Within r2SCAN, Ti$_{6}$MoAl$_{3}$ (P2$_{1}$/m, #11) is found to have a DOS(E$_{F}$) of 0.64 per eV per atom. Li$_{7}$VAl$_{7}$Si$_{8}$ (F-43m, #216) was studied in r2SCAN, where its density equals 2.08 g/cm3, its energy above the convex hull of competing phases equals 137 meV atom⁻¹, its cohesive energy E$_{c}$ equals 3.54 eV/atom and its N(E$_{F}$) equals 0.28 per eV per atom. Within r2SCAN+rVV10, cubic SrS(100) with a cubic SiC$_{2}$N$_{4}$(100) overlayer is found to have a shortest film–substrate distance of 2.11 angstrom. P-type conduction in GaP was studied in r2SCAN+SOC, where its S at carrier concentration 1e+18 cm⁻³ and T = 600 K equals 621 μV K⁻¹, its S at carrier concentration 1e+19 cm⁻³ and T = 600 K equals 424 μV K⁻¹, its S at carrier concentration 1e+20 cm⁻³ and T = 600 K equals 234 μV K⁻¹ and its S at carrier concentration 1e+21 cm⁻³ and T = 600 K equals 81 μV K⁻¹. Ag$_{3}$TaSSe$_{3}$ (R3m, #160) (-0.75% biaxial strain in the (0001) plane) was studied in r2SCAN+D3(BJ)-ATM+SOC, where its calculated direct band gap equals 2.300 eV. Within r2SCAN, La$_{2}$Cu$_{2}$O$_{5}$ (P4$_{2}$/m, #84) (at 300 K) is found to have a phonon frequency below which 50% of the heat is carried of 53 cm^-1 and a phonon frequency below which 90% of the heat is carried of 198 cm^-1. Fe$_{2}$Zn$_{2}$Ge (P-3m1, #164) was studied in r2SCAN, where its density equals 7.121 g/cm3, its mean distance to the closest neighbouring atom equals 2.442 angstrom, its length of lattice vector a equals 4.096 angstrom, its unit-cell parameter c equals 5.056 angstrom and its average nearest-neighbor distance at the 11-coordinate Fe site equals 2.581 angstrom. CaMn(SO$_{4}$)$_{2}$ (P-3m1, #164) was studied in r2SCAN+U, where its asymptotic Curie temperature equals -13 K. Within r2SCAN+rVV10, non-crystalline As$_{50}$Te$_{33}$Sn$_{10}$Sb$_{7}$ (remark: a learned potential made the glass) is found to have a c$_{v}$ (harmonic, 100 K) of 0.191 J/g·K, a c$_{v}$ (harmonic, 150 K) of 0.219 J/g·K, a c$_{v}$ (harmonic, 200 K) of 0.231 J/g·K, a c$_{v}$ (harmonic, 250 K) of 0.237 J/g·K, a c$_{v}$ (harmonic, 300 K) of 0.241 J/g·K and a c$_{v}$ (harmonic, 400 K) of 0.245 J/g·K. Mn$_{2}$FeIr (I-4m2, #119) was studied in r2SCAN, where its mean atomic volume equals 13.5 Å³/atom. Within r2SCAN shifted to the HSE06 gap, BaPdF5 (C2/c) is found to have a calculated absorption edge offset above E$_{g}$ of 0.06 eV, a direct absorption onset at α = 10 μm⁻¹ of 3.00 eV, an absorption coefficient at 589 nm from direct transitions of 0.00 per μm and a theoretical maximum power conversion efficiency of a 0.5 μm thick solar cell from direct absorption of 4.5 %. Experiment gives PtSe2 (1T, P-3m1) a band gap of 0.62 eV (film, bilayer, scanning tunneling spectroscopy). Within HSE06+D3, PtSe$_{2}$ (R-3m, #166) is found to have a calculated E$_{gap}$ of 0.91 eV.